Calculated properties

Crystal	Space group	Theory	Result
Mn2Ni4Zn3	C2/m	GGA-PBEsol	unit cell volume (18 atoms) 208.8 Å³
Sc6AsP2Se3	C2/m	DFT-LDA	unit cell volume (Z = 2) 445.0 Å³
1T-ZrSe2	P-3m1	rev-vdW-DF2	unit cell volume (Z = 1) 75.45 Å³
TiSnTaS6	R3	r²SCAN+D3(BJ)	unit cell volume (hexagonal axes, 27 atoms) 572.4 Å³
AgAl3	C2/m	GGA-PBE	unit cell volume (8 atoms) 135.1 Å³
zinc antimonite	Pbcm	r²SCAN+rVV10	unit cell volume 876.4 Å³; number of formula units Z 8
Sr2LaBiO6	P4/mmm	GGA-PBE	unit cell volume (Z = 1) 175.7 Å³
HfV2	P6/mmm	GGA-PBE	unit cell volume 50.58 Å³; number of formula units Z 1